First-principles data

formula	space group	system	method	remark	result
triclinic AgScCr2O8·2H2O	P-1	hole carriers	r2SCAN+SOC	The undoped crystal's own electrons and holes change the coefficient by 10 μV/K or more up to 10¹⁸ per cm³ at 900 K, and the second set's often at heavier doping and lower temperature too. Those values hang on the gap, and on giving electrons and holes the same relaxation time. r2SCAN usually makes a gap too narrow. HSE06 gives these bands a gap of 2.81 eV; The holes are so heavy that they may hop rather than move in bands, which the calculation assumes	maximum PF/τ at 300 K 2.8 ×10¹⁰ W/(m K² s); maximum PF/τ at 600 K 2.0 ×10¹⁰ W/(m K² s); maximum PF/τ at 900 K 1.4 ×10¹⁰ W/(m K² s)
Cu6TaNbS8	P-4m2	electrons	r2SCAN+SOC	-	maximum S²σ/τ at 300 K for abs(S) ≥ 100 μV/K 12 ×10¹⁰ W/(m K² s)
rhombohedral caesium metaborate (CsBO2)	R-3c	hole carriers	HSE06+SOC	The holes are so heavy that they may hop rather than move in bands, which the calculation assumes	maximum PF/τ at 300 K 5.6 ×10¹⁰ W/(m K² s); maximum PF/τ at 600 K 4.1 ×10¹⁰ W/(m K² s); maximum PF/τ at 900 K 3.0 ×10¹⁰ W/(m K² s)
orthorhombic antimony sulfide bromide (SbSBr)	Pnma	conduction-band electrons	HSE06+SOC	-	maximum PF/τ at 300 K 15 ×10¹⁰ W/(m K² s); maximum PF/τ at 600 K 26 ×10¹⁰ W/(m K² s); maximum PF/τ at 900 K 34 ×10¹⁰ W/(m K² s)
monoclinic Ga3AsSe3	Cm	hole carriers	HSE06+SOC	-	maximum PF/τ at 300 K 15 ×10¹⁰ W/(m K² s); maximum PF/τ at 600 K 26 ×10¹⁰ W/(m K² s); maximum PF/τ at 900 K 33 ×10¹⁰ W/(m K² s)
rhombohedral ZnInAsSe	R3m	conduction-band electrons	r2SCAN+SOC	The undoped crystal's own electrons and holes change the coefficient by 10 μV/K or more up to 10¹⁸ per cm³ at 900 K, and the second set's often at heavier doping and lower temperature too. Those values hang on the gap, and on giving electrons and holes the same relaxation time. r2SCAN usually makes a gap too narrow. HSE06 gives these bands a gap of 0.90 eV	maximum PF/τ at 300 K 0.99 ×10¹⁰ W/(m K² s); maximum PF/τ at 600 K 2.7 ×10¹⁰ W/(m K² s); maximum PF/τ at 900 K 5.1 ×10¹⁰ W/(m K² s)
orthorhombic ScPtP	Pnma	conduction-band electrons	r2SCAN+SOC	The undoped crystal's own electrons and holes change the coefficient by 10 μV/K or more up to 10²⁰ per cm³ at 300 K, up to 10²⁰ at 600 K and up to 10²¹ at 900 K, and the second set's often at heavier doping and lower temperature too. Those values hang on the overlap, and on giving electrons and holes the same relaxation time. r2SCAN can close a real gap. HSE06 gives these bands no gap	maximum PF/τ at 300 K 3.1 ×10¹⁰ W/(m K² s); maximum PF/τ at 600 K 12 ×10¹⁰ W/(m K² s); maximum PF/τ at 900 K 21 ×10¹⁰ W/(m K² s)
defect chalcopyrite magnesium gallium selenide	-	conduction-band electrons	HSE06+SOC	-	maximum PF/τ at 300 K 1.8 ×10¹⁰ W/(m K² s); maximum PF/τ at 600 K 5.4 ×10¹⁰ W/(m K² s); maximum PF/τ at 900 K 17 ×10¹⁰ W/(m K² s)
C4H7N8NaO3	P-1	holes	r2SCAN+SOC	The holes are so heavy that they may hop rather than move in bands, which the calculation assumes	maximum PF/τ at 300 K 4.3 ×10¹⁰ W/(m K² s); maximum PF/τ at 600 K 5.5 ×10¹⁰ W/(m K² s); maximum PF/τ at 900 K 6.0 ×10¹⁰ W/(m K² s)
parascandolaite (potassium trifluoromagnesate)	-	conduction-band electrons	r2SCAN+SOC	-	maximum PF/τ at 300 K 3.0 ×10¹⁰ W/(m K² s); maximum PF/τ at 600 K 8.5 ×10¹⁰ W/(m K² s); maximum PF/τ at 900 K 15 ×10¹⁰ W/(m K² s)
tetragonal Zr2FePdBi2	I-42d	conduction-band electrons	HSE06+SOC	-	maximum S²σ/τ at 300 K for abs(S) ≥ 100 μV/K 6.4 ×10¹⁰ W/(m K² s)
rhombohedral Ag3Sc3ZrS8	R-3m	conduction-band electrons	r2SCAN+SOC	The undoped crystal's own electrons and holes change the coefficient by 10 μV/K or more up to 10¹⁸ per cm³ at 900 K, and the second set's often at heavier doping and lower temperature too. Those values hang on the gap, and on giving electrons and holes the same relaxation time. r2SCAN usually makes a gap too narrow. HSE06 gives these bands a gap of 2.13 eV	maximum PF/τ at 300 K 22 ×10¹⁰ W/(m K² s); maximum PF/τ at 600 K 53 ×10¹⁰ W/(m K² s); maximum PF/τ at 900 K 72 ×10¹⁰ W/(m K² s)
tetragonal MgIn2GeN4	I-42m	conduction-band electrons	r2SCAN+SOC	-	maximum PF/τ at 300 K 1.5 ×10¹⁰ W/(m K² s); maximum PF/τ at 600 K 4.1 ×10¹⁰ W/(m K² s); maximum PF/τ at 900 K 7.5 ×10¹⁰ W/(m K² s)
triclinic PbC12N4H10Cl2	P-1	hole carriers	r2SCAN+SOC	-	maximum PF/τ at 300 K 8.8 ×10¹⁰ W/(m K² s); maximum PF/τ at 600 K 8.5 ×10¹⁰ W/(m K² s); maximum PF/τ at 900 K 7.4 ×10¹⁰ W/(m K² s)
MgGeF6	R-3	holes	r2SCAN+SOC	The holes are so heavy that they may hop rather than move in bands, which the calculation assumes	maximum PF/τ at 300 K 16 ×10¹⁰ W/(m K² s); maximum PF/τ at 600 K 16 ×10¹⁰ W/(m K² s); maximum PF/τ at 900 K 15 ×10¹⁰ W/(m K² s)
hexagonal YNbN2	P63/mmc	conduction-band electrons	r2SCAN+SOC	The undoped crystal's own electrons and holes change the coefficient by 10 μV/K or more up to 10¹⁹ per cm³ at 300 K, up to 10¹⁹ at 600 K and up to 10²⁰ at 900 K, and the second set's often at heavier doping and lower temperature too. Those values, of which some even have their sign reversed, hang on the gap, and on giving electrons and holes the same relaxation time. r2SCAN usually makes a gap too narrow. HSE06 gives these bands a gap of 0.35 eV	maximum PF/τ at 300 K 9.5 ×10¹⁰ W/(m K² s); maximum PF/τ at 900 K 74 ×10¹⁰ W/(m K² s)